Simulation summary

Compound & Symmetry & Method & Result \\
\hline
triclinic HgAuF5 & P-1 & r²SCAN with spin-orbit coupling & CBM spin splitting (r2SCAN) 0.000 meV; r²SCAN spin-splitting energy ΔE at the VBM 0.000 meV; r²SCAN conduction-band-edge Rashba constant 0.00 eV Å; valence-band-edge Rashba constant calculated with r²SCAN 0.00 eV Å; valley splitting at the valence band maximum (r2SCAN) 0.000 meV \\
cubic Na2PtI6 & Fm-3m & r²SCAN with spin-orbit coupling & CBM spin splitting (r2SCAN) 0.000 meV; r²SCAN spin-splitting energy ΔE at the VBM 0.000 meV; linear-in-k spin-splitting parameter of the conduction band edge from r²SCAN 0.00 eV Å; r2SCAN k-linear spin-splitting coefficient at the VBM 0.00 eV Å \\